Computed values

r2SCAN+rVV10 predicts that PbCs2O2 in P-1 (remark: without LO-TO splitting) has a highest optical phonon frequency at Γ of 504 1/cm.

r2SCAN gives the (110) surface of BaGa2O3S in Imm2 (ending in S over GaO, from the bulk band edges) a conduction band minimum below the vacuum level of 3.35 eV.